Calculated properties

cinnabar HgTe (space group P3$_1$21)
functional: SevenNet-0 (machine-learned potential)
volume of the conventional unit cell (Z = 3): 198.9 Å³
volume per atom: 33.15 Å³

HfTiCu2Si4 (space group P4mm)
functional: DFT-PBE
cell volume (8 atoms): 116.4 Å³

cubic AsLi$_2$Na (space group Fm$\bar{3}$m)
functional: DFT (LDA)
cell volume V: 248.5 Å³
number of formula units Z: 4

PdNi6Ge4 (space group P3m1)
functional: MACE-MPA-0 (machine-learned potential)
unit cell volume: 146.8 Å³
number of formula units Z: 1
volume per atom: 13.34 Å³